PBEsol on HSE06 bands with spin–orbit coupling gives 2H-SnS2 a μh (⊥ c, 300 K) of 5.702 cm² V⁻¹ s⁻¹, a μh,c (300 K) of 36.06 cm² V⁻¹ s⁻¹, an average hole mobility in the strained plane at 300 K of 5.702 cm² V⁻¹ s⁻¹ and a hole mobility μ⊥ at 300 K (perpendicular to the strain plane) of 36.06 cm² V⁻¹ s⁻¹.

PBEsol on HSE06 bands with spin–orbit coupling predicts that Al2PSb in P-4m2, no. 115 has a μh (⊥ c, 300 K) of 759.0 cm² V⁻¹ s⁻¹, a hole mobility along the stress direction at 300 K of 759.0 cm² V⁻¹ s⁻¹ and an average hole mobility perpendicular to the stress at 300 K of 595.7 cm² V⁻¹ s⁻¹.

PBEsol on HSE06 bands with spin–orbit coupling gives InAlN2 in R3m, no. 160 a μh (⊥ c, 300 K) of 66.67 cm² V⁻¹ s⁻¹, a μh,c (300 K) of 12.97 cm² V⁻¹ s⁻¹, an average hole mobility in the strained plane at 300 K of 66.67 cm² V⁻¹ s⁻¹ and a hole mobility μ⊥ at 300 K (perpendicular to the strain plane) of 12.97 cm² V⁻¹ s⁻¹.